Q: What does DFT-r2SCAN give for Ca5 Pd6 Y1 (space group Cmmm)?
A: The reflectance (450 nm) is 44 %, the reflectance (550 nm) is 66 %, the reflectance (633 nm) is 72 % and the reflectance (650 nm) is 74 %.

Q: What does DFT-HSE06 give for C6H6BClO2 (space group P21/c)?
A: The theoretical least direct gap is 4.71 eV and the theoretical band gap with spin-orbit coupling is 4.71 eV.

Task: estimate the DFT-r2SCAN result for the (02-21) face of Al1 Hf2 Mn3 (space group R-3m).
Answer: surface energy 2.07 J/m²

Task: estimate the r2SCAN+rVV10 shifted to the HSE06 gap result for As2 I3 P1 Sr6 (space group C2/m).
Answer: theoretical onset above band gap 0.16 eV, onset of direct absorption at 10 per μm 2.78 eV, direct absorption at 589 nm 0.00 per μm and efficiency of an ideal solar cell 0.5 μm thick by direct absorption 14.7 %

Task: estimate the r2SCAN+rVV10 result for Cr2 Se6 Tl3 Zr1 (space group C2/m).
Answer: states at Fermi level with spin-orbit coupling 0.21 per eV per atom

Task: estimate the PBEsol with the coupling to phonons result for N4 Sc4 Zr1 (space group I4/m).
Answer: Sommerfeld coefficient γ 6.42 mJ/(mol K²)

Q: What does HSE03 give for ω-Zr (space group P6/mmm)?
A: The lowest optical phonon at the zone centre (negative if imaginary) is 103.4 cm⁻¹.

Q: What does DFT-r2SCAN give for Ni1 S4 Se3 Y8 (space group R-3m)?
A: The states at the Fermi level per eV per atom of its element (Y 4d) is 0.51, the states at the Fermi level per eV per atom of its element (Ni 3d) is 0.098, the states at the Fermi level per eV per atom of its element (Se 4p) is 0.057 and the states at the Fermi level per eV per atom of its element (S 3p) is 0.057.

Task: estimate the DFT-r2SCAN result for the (10-10) face of Ga2 La1 Rh3 (space group P6/mmm) (outermost layer Ga, subsurface 2 Rh).
Answer: work function 4.54 eV

Q: What does DFT-r2SCAN give for ordered Hf$_{0.5}$Zr$_{0.5}$Co (space group Cmcm)?
A: The plasma frequency is 4.53 eV, the rms Fermi velocity is 5.34 ×10⁵ m/s, the resistivity times mean free path is 13.3 ×10⁻¹⁶ Ω m², the lowest plasma frequency is 4.42 eV, the highest plasma frequency is 4.66 eV and the resistivity times mean free path along best axis is 12.6 ×10⁻¹⁶ Ω m².

Q: What does DFT-r2SCAN give for K4H4TeSSe2 (space group Cm)?
A: The static permittivity is 6.3.

Q: What does DFT-r2SCAN give for Al2 Mg1 O6 Ti1 (space group R3)?
A: The density is 3.97 g/cm³, the energy above competing phases is 43 meV/atom and the cohesive energy is 6.30 eV/atom.

Q: What does r2SCAN+U give for Ge1 Ni1 O6 Sc2 (space group R3)?
A: The mean electron mass is 10.00 electron masses.

Q: What does r2SCAN with HSE06 band edges give for the O vacancy ($\mathrm{V_{O}}$) in Ba1 Ga4 O7 (space group Pmn2$_{1}$) (Wyckoff position 4b at (0.13, 0.72, 0.86), most favourable chemical potential limit for the defect) (remark: further charges may be stable)?
A: The formation energy with Fermi level at valence band top (charge +2) is -4.98 eV, the formation energy with Fermi level at valence band top (charge +1) is -1.54 eV and the formation energy with Fermi level at valence band top (charge 0) is 0.31 eV.

Task: estimate the DFT-r2SCAN result for C1 O1 Ti2 (space group R-3m).
Answer: energy of formation -1.96 eV per atom

Task: estimate the r2SCAN+rVV10 result for C$_{10}$H$_{8}$N$_{2}$OS$_{2}$ (space group P-1).
Answer: energy above hull 285 meV/atom, cohesive energy 4.98 eV/atom and density 1.63 g/cm³